Compound; Symmetry; Theory; Unit cell volume [Å³]; Number of atoms in the cell
Na1 S2 Tl1; C2/m; hybrid DFT (HSE06); 177.1; 8